Calculated properties

LaOs2Si2 (I4/mmm)
functional: PBEsol + SOC
ħω_max: 50 meV

AgAl2 (P-3m1)
functional: DFT-r2SCAN
ħω_max: 43 meV

AlB2-type ZrB2
functional: DFT-r2SCAN
ħω_max: 98 meV

LaRh2Ga2 (P4/nmm)
functional: DFT-r2SCAN
ħω_max: 30 meV

beta-GaSe (P63/mmc), holes
functional: PBEsol on HSE06 bands + SOC
ħω_max: 38 meV

α-MoTe2, mobile holes (h⁺)
functional: PBEsol on HSE06 bands + SOC
ħω_max: 36 meV

YRu4B4 (I41/acd)
functional: DFT-PBEsol
ħω_max: 98 meV

Ba3Ge2N2 (P21/m)
functional: DFT-r2SCAN
ħω_max: 78 meV

zinc-blende CdSe (F-43m), holes
functional: PBEsol on HSE06 bands + SOC
ħω_max: 25 meV

BaPtSn (P213)
functional: DFT-r2SCAN
ħω_max: 25 meV

Pd2In3 (P-3m1)
functional: DFT-r2SCAN
ħω_max: 24 meV

CaIr2Ge2 (I4/mmm)
functional: PBEsol + SOC
ħω_max: 38 meV

HfTiB4 (P6/mmm)
functional: PBEsol + SOC
ħω_max: 110 meV

CaRu2P2 (I4/mmm)
functional: DFT-r2SCAN
ħω_max: 52 meV